DFT results

Calculations on Ta6W (C2/m) with r2SCAN yield a real part of the dielectric function at 633 nm of -1.2 and an absorptive part ε<sub>2</sub> of the complex permittivity for 633 nm light of 11. Calculations on TaNbNi4Ir2 (Amm2) with r2SCAN yield a real part of the dielectric function at 633 nm of 13 and an absorptive part ε<sub>2</sub> of the complex permittivity for 633 nm light of 34.